Computed values

| crystal | space group | method | result |
|---|---|---|---|
| HfSi<sub>4</sub>C<sub>3</sub>Ge<sub>2</sub> | #160 | rev-vdW-DF2 | cell volume (hexagonal axes) 428.4 Å³; number of atoms in the cell 30 |
| NbTaO<sub>5</sub> | #11 | PET-OMAD-S (machine-learned potential) | cell volume 193.7 Å³; number of atoms in the cell 14 |
| K2SrOsO5 | Immm | r2SCAN | cell volume 274.1 Å³; number of formula units Z 2 |
| TaGdCa<sub>2</sub>O<sub>6</sub> double perovskite | - | r2SCAN | volume of the conventional unit cell 266.0 Å³; number of formula units Z 2 |
| V<sub>2</sub>Hf<sub>2</sub>CN<sub>3</sub> | #123 | PBEsol | unit cell volume 81.97 Å³; number of atoms in the cell 8 |
| Mn<sub>2</sub>Ca<sub>3</sub>O<sub>5</sub> | #71 | PET-OMat-S (machine-learned potential) | unit-cell volume (20 atoms) 258.0 Å³ |
| Ag<sub>3</sub>Pd<sub>12</sub>CsS<sub>2</sub> | #147 | r2SCAN | cell volume 338.2 Å³; number of formula units Z 1 |
| HgSr | #221 | r2SCAN | unit cell volume 62.50 Å³; number of atoms in the cell 2 |
| VSnO<sub>3</sub>F | #4 | r2SCAN+rVV10 | unit-cell volume 137.4 Å³; number of formula units Z 2; volume per atom 11.45 Å³ |
| SnIn<sub>2</sub>Au<sub>6</sub> | #12 | MACE-MPA-0 (machine-learned potential) | unit cell volume 364.5 Å³; number of formula units Z 2; volume per atom 20.25 Å³ |
| Zr<sub>2</sub>Hf<sub>2</sub>C<sub>3</sub>N | #166 | PET-OMat-S (machine-learned potential) | volume of the unit cell (hexagonal axes) 301.9 Å³; number of atoms in the cell 24 |
| PbSi2CGe2 | P3m1 | SevenNet-l3i5 (machine-learned potential) | unit cell volume (6 atoms) 114.0 Å³; volume per atom 19.01 Å³ |
| WTi | #123 | PBE | cell volume V 33.06 Å³; number of atoms in the cell 2; volume per atom 16.53 Å³ |
| Rb<sub>3</sub>CsI<sub>2</sub>Br<sub>2</sub> | #139 | PBE | unit cell volume 808.4 Å³; number of formula units Z 2 |
| Co2B2O3Se3 | P-1 | r2SCAN+rVV10 | unit-cell volume (40 atoms) 586.8 Å³ |
| PtK<sub>2</sub>Se<sub>2</sub> | #71 | PBEsol | unit cell volume 264.4 Å³; number of formula units Z 2 |